Computed values

## InBF4 in Pmn21, electrons in the conduction band
r2SCAN + spin-orbit coupling results
Seebeck coefficient S at T = 600 K and doping concentration 1e+18 cm⁻³: -677 μV/K
Seebeck coefficient S at T = 600 K and doping concentration 1e+19 cm⁻³: -480 μV/K
Seebeck coefficient S at T = 600 K and doping concentration 1e+20 cm⁻³: -287 μV/K
Seebeck coefficient S at T = 600 K and doping concentration 1e+21 cm⁻³: -119 μV/K

## elpasolite Cs2LiYCl6 in Fm-3m, holes
r2SCAN + spin-orbit coupling results
Seebeck coefficient S at T = 600 K and doping concentration 1e+18 cm⁻³: 793 μV/K
Seebeck coefficient S at T = 600 K and doping concentration 1e+19 cm⁻³: 595 μV/K
Seebeck coefficient S at T = 600 K and doping concentration 1e+20 cm⁻³: 396 μV/K
Seebeck coefficient S at T = 600 K and doping concentration 1e+21 cm⁻³: 199 μV/K

## K2Hg3Ge2S8 in C2, holes
r2SCAN + spin-orbit coupling results
Seebeck coefficient S at T = 600 K and doping concentration 1e+18 cm⁻³: 567 μV/K
Seebeck coefficient S at T = 600 K and doping concentration 1e+19 cm⁻³: 370 μV/K
Seebeck coefficient S at T = 600 K and doping concentration 1e+20 cm⁻³: 185 μV/K
Seebeck coefficient S at T = 600 K and doping concentration 1e+21 cm⁻³: 65 μV/K

## InAlSb2 (indium aluminum antimonide) in R3m, free holes
HSE06 + spin-orbit coupling results
Seebeck coefficient S at T = 600 K and doping concentration 1e+18 cm⁻³: 461 μV/K
Seebeck coefficient S at T = 600 K and doping concentration 1e+19 cm⁻³: 276 μV/K
Seebeck coefficient S at T = 600 K and doping concentration 1e+20 cm⁻³: 138 μV/K

## rock-salt ErSb in Fm-3m, electrons in the conduction band
r2SCAN + spin-orbit coupling results
remark: The undoped crystal's own electrons and holes change the coefficient by 10 μV/K or more up to 10²⁰ per cm³ at 300 K, up to 10²¹ at 600 K and up to 10²¹ at 900 K, and the second set's often at heavier doping and lower temperature too. Those values hang on the overlap, and on giving electrons and holes the same relaxation time. r2SCAN can close a real gap. In the DFT code and without spin-orbit coupling, HSE06 gives these bands no gap
Seebeck coefficient S at T = 600 K and doping concentration 1e+18 cm⁻³: -13 μV/K
Seebeck coefficient S at T = 600 K and doping concentration 1e+19 cm⁻³: -13 μV/K
Seebeck coefficient S at T = 600 K and doping concentration 1e+20 cm⁻³: -14 μV/K
Seebeck coefficient S at T = 600 K and doping concentration 1e+21 cm⁻³: -19 μV/K

## NaBa3TaO6 (sodium barium tantalum oxide) in R-3c, free holes
HSE06 + spin-orbit coupling results
remark: The holes are so heavy that they may hop rather than move in bands, which the calculation assumes
Seebeck coefficient S at T = 600 K and doping concentration 1e+18 cm⁻³: 816 μV/K
Seebeck coefficient S at T = 600 K and doping concentration 1e+19 cm⁻³: 618 μV/K
Seebeck coefficient S at T = 600 K and doping concentration 1e+20 cm⁻³: 420 μV/K
Seebeck coefficient S at T = 600 K and doping concentration 1e+21 cm⁻³: 222 μV/K

## Ca2ZnAsN in P21/m, holes
HSE06 + spin-orbit coupling results
Seebeck coefficient S at T = 600 K and doping concentration 1e+18 cm⁻³: 511 μV/K
Seebeck coefficient S at T = 600 K and doping concentration 1e+19 cm⁻³: 316 μV/K
Seebeck coefficient S at T = 600 K and doping concentration 1e+20 cm⁻³: 146 μV/K
Seebeck coefficient S at T = 600 K and doping concentration 1e+21 cm⁻³: 40 μV/K

## thortveitite-type Mg2As2O7, free holes
r2SCAN + spin-orbit coupling results
Seebeck coefficient S at T = 600 K and doping concentration 1e+18 cm⁻³: 777 μV/K
Seebeck coefficient S at T = 600 K and doping concentration 1e+19 cm⁻³: 578 μV/K
Seebeck coefficient S at T = 600 K and doping concentration 1e+20 cm⁻³: 382 μV/K
Seebeck coefficient S at T = 600 K and doping concentration 1e+21 cm⁻³: 195 μV/K

## Rb4OBr2 in I4/mmm, electrons
r2SCAN + spin-orbit coupling results
remark: The undoped crystal's own electrons and holes change the coefficient by 10 μV/K or more up to 10¹⁸ per cm³ at 900 K, and the second set's often at heavier doping and lower temperature too. Those values hang on the gap, and on giving electrons and holes the same relaxation time. r2SCAN usually makes a gap too narrow. HSE06 gives these bands a gap of 1.70 eV
Seebeck coefficient S at T = 600 K and doping concentration 1e+18 cm⁻³: -469 μV/K
Seebeck coefficient S at T = 600 K and doping concentration 1e+19 cm⁻³: -275 μV/K
Seebeck coefficient S at T = 600 K and doping concentration 1e+20 cm⁻³: -108 μV/K

## Ba2LaZn2TaO8 in P4/mmm, electrons in the conduction band
HSE06 + spin-orbit coupling results
Seebeck coefficient S at T = 600 K and doping concentration 1e+18 cm⁻³: -516 μV/K
Seebeck coefficient S at T = 600 K and doping concentration 1e+19 cm⁻³: -318 μV/K
Seebeck coefficient S at T = 600 K and doping concentration 1e+20 cm⁻³: -124 μV/K

## CsCOF3 in P21/c, free holes
HSE06 + spin-orbit coupling results
remark: The holes are so heavy that they may hop rather than move in bands, which the calculation assumes
Seebeck coefficient S at T = 600 K and doping concentration 1e+18 cm⁻³: 876 μV/K
Seebeck coefficient S at T = 600 K and doping concentration 1e+19 cm⁻³: 678 μV/K
Seebeck coefficient S at T = 600 K and doping concentration 1e+20 cm⁻³: 479 μV/K
Seebeck coefficient S at T = 600 K and doping concentration 1e+21 cm⁻³: 281 μV/K

## SrCd2P2 (strontium cadmium phosphide) in P-3m1, electrons in the conduction band
r2SCAN + spin-orbit coupling results
Seebeck coefficient S at T = 600 K and doping concentration 1e+18 cm⁻³: -488 μV/K
Seebeck coefficient S at T = 600 K and doping concentration 1e+19 cm⁻³: -299 μV/K
Seebeck coefficient S at T = 600 K and doping concentration 1e+20 cm⁻³: -135 μV/K
Seebeck coefficient S at T = 600 K and doping concentration 1e+21 cm⁻³: -74 μV/K